{"compound": "spinel ZnSc2Se4", "method": "r2SCAN", "EFG asymmetry (Se)": 0.00}
{"compound": "quadruple perovskite CaCu3Mn4O12", "space_group": "Im-3", "method": "r2SCAN+U", "EFG asymmetry (Mn)": 0.00, "size of the Mn NMR quadrupolar coupling C_Q [MHz]": 9.02, "highest ν_NQR(Mn) [MHz]": 2.71, "electric field gradient V_zz at O [×10²¹ V/m²]": -9.60, "EFG asymmetry (O)": 0.66, "size of the O NMR quadrupolar coupling C_Q [MHz]": 5.94}
{"compound": "InHfF6", "space_group": "Fm-3m", "method": "r2SCAN", "EFG asymmetry (F)": 0.00}
{"compound": "Y2Ir5GeB2", "space_group": "P4/mbm", "method": "r2SCAN", "EFG asymmetry (B)": 0.40}
{"compound": "CaSc2S4", "space_group": "Fd-3m", "method": "r2SCAN", "EFG asymmetry (S)": 0.00, "size of the S NMR quadrupolar coupling C_Q [MHz]": 3.10, "highest ν_NQR(S) [MHz]": 1.55}
{"compound": "Pt3B", "space_group": "Imm2", "method": "r2SCAN", "EFG asymmetry (B)": 0.87, "size of the B NMR quadrupolar coupling C_Q [MHz]": 0.320, "highest ν_NQR(B) [MHz]": 0.179}
{"compound": "ScMoF6", "space_group": "Fm-3m", "method": "r2SCAN+U", "EFG asymmetry (F)": 0.00}
{"compound": "RbLi3Cd4F12", "space_group": "Im-3", "method": "r2SCAN", "EFG asymmetry (Cd)": 0.00, "electric field gradient V_zz at F [×10²¹ V/m²]": 6.34, "EFG asymmetry (F)": 0.70}
{"compound": "MoFeIr2", "space_group": "I4/mmm", "method": "r2SCAN", "EFG asymmetry (Mo)": 0.00, "electric field gradient V_zz at Fe [×10²¹ V/m²]": 2.11, "EFG asymmetry (Fe)": 0.00}
{"compound": "K4CaU3O12", "space_group": "Im-3m", "method": "r2SCAN", "EFG asymmetry (U)": 0.00}
{"compound": "Sc4Ni2ZnGa", "space_group": "R-3m", "method": "r2SCAN", "EFG asymmetry (Ga)": 0.00, "size of the Ga NMR quadrupolar coupling C_Q [MHz]": 0.577, "highest ν_NQR(Ga) [MHz]": 0.288}
{"compound": "HfTiCu", "space_group": "I4mm", "method": "r2SCAN", "EFG asymmetry (Cu)": 0.00, "size of the Cu NMR quadrupolar coupling C_Q [MHz]": 22.4, "highest ν_NQR(Cu) [MHz]": 11.2}
{"compound": "HfIrPd2", "space_group": "P4/mmm", "method": "r2SCAN", "EFG asymmetry (Hf)": 0.00, "electric field gradient V_zz at Pd [×10²¹ V/m²]": -5.47}
{"compound": "BaAuTe2", "space_group": "I-42d", "method": "r2SCAN+rVV10", "EFG asymmetry (Ba)": 0.00, "size of the Ba NMR quadrupolar coupling C_Q [MHz]": 1.74, "highest ν_NQR(Ba) [MHz]": 0.872, "electric field gradient V_zz at Te [×10²¹ V/m²]": 35.8, "EFG asymmetry (Te)": 0.50}
{"compound": "MoPt12Al3", "space_group": "P4/mmm", "method": "r2SCAN", "EFG asymmetry (Mo)": 0.00}
{"compound": "Mg2NiCr3S8", "space_group": "R-3m", "method": "r2SCAN", "EFG asymmetry (Cr)": 0.30, "size of the Cr NMR quadrupolar coupling C_Q [MHz]": 4.33, "highest ν_NQR(Cr) [MHz]": 2.20}
{"compound": "Ta2RuAu", "space_group": "I4/mmm", "method": "r2SCAN", "EFG asymmetry (Ta)": 0.00, "electric field gradient V_zz at Ru [×10²¹ V/m²]": -5.20, "EFG asymmetry (Ru)": 0.00}
{"compound": "Ba4YSn3O12", "space_group": "Im-3m", "method": "r2SCAN", "EFG asymmetry (Sn)": 0.00}
{"compound": "WFe2Pt3", "space_group": "P4/mmm", "method": "r2SCAN", "EFG asymmetry (W)": 0.00, "electric field gradient V_zz at Fe [×10²¹ V/m²]": 4.88, "EFG asymmetry (Fe)": 0.00}
{"compound": "Cu3WTe4", "space_group": "P-43m", "method": "r2SCAN+rVV10", "EFG asymmetry (Te)": 0.00}
{"compound": "ZnTa2N4", "space_group": "Fd-3m", "method": "r2SCAN", "EFG asymmetry (N)": 0.00, "size of the N NMR quadrupolar coupling C_Q [MHz]": 0.666, "highest ν_NQR(N) [MHz]": 0.500}
{"compound": "LaAu4In2", "space_group": "I4/mmm", "method": "r2SCAN", "EFG asymmetry (La)": 0.00, "electric field gradient V_zz at In [×10²¹ V/m²]": 0.73, "EFG asymmetry (In)": 0.00}
{"compound": "Au2InGaTe4", "space_group": "I-4", "method": "r2SCAN+rVV10", "EFG asymmetry (Te)": 0.82}
{"compound": "Ce3PdPt2Sn3", "space_group": "P-62m", "method": "r2SCAN", "EFG asymmetry (Pd)": 0.00, "electric field gradient V_zz at Sn [×10²¹ V/m²]": 10.0, "EFG asymmetry (Sn)": 0.45}
{"compound": "MgMn3Fe3P4", "space_group": "P-6m2", "method": "r2SCAN", "EFG asymmetry (Fe)": 0.02}
{"compound": "HfRhIrPt", "space_group": "Pmmm", "method": "r2SCAN", "EFG asymmetry (Rh)": 0.97}
{"compound": "TlYHgF6", "space_group": "P312", "method": "r2SCAN", "EFG asymmetry (Tl)": 0.00, "electric field gradient V_zz at Y [×10²¹ V/m²]": 5.37, "EFG asymmetry (Y)": 0.00, "electric field gradient V_zz at F [×10²¹ V/m²]": 5.25, "EFG asymmetry (F)": 0.48}
{"compound": "NaBa4B3N6", "space_group": "Im-3m", "method": "r2SCAN", "EFG asymmetry (B)": 0.00, "size of the B NMR quadrupolar coupling C_Q [MHz]": 3.34, "highest ν_NQR(B) [MHz]": 1.67, "electric field gradient V_zz at N [×10²¹ V/m²]": -0.40, "EFG asymmetry (N)": 0.00, "size of the N NMR quadrupolar coupling C_Q [MHz]": 0.200}
{"compound": "YPd4Ge12", "space_group": "Im-3", "method": "r2SCAN", "EFG asymmetry (Ge)": 0.17, "size of the Ge NMR quadrupolar coupling C_Q [MHz]": 21.2, "highest ν_NQR(Ge) [MHz]": 3.53}
{"compound": "VMoCr2", "space_group": "P4/mmm", "method": "r2SCAN", "EFG asymmetry (Cr)": 0.55, "size of the Cr NMR quadrupolar coupling C_Q [MHz]": 0.442, "highest ν_NQR(Cr) [MHz]": 0.232}
{"compound": "CeIrI", "space_group": "P-3m1", "method": "r2SCAN+rVV10", "EFG asymmetry (I)": 0.00}